Crystal & Space group & Functional & K/μ & Compressional wave velocity [km/s] & Transverse sound velocity [km/s] & Mean sound velocity vm [km/s] & Debye temp. [K] & κL,min [W m-1 K-1] \\
\hline
CrON & C2/m & r2SCAN & 1.55 & 9.39 & 5.53 & 6.13 & 898 & 2.8 \\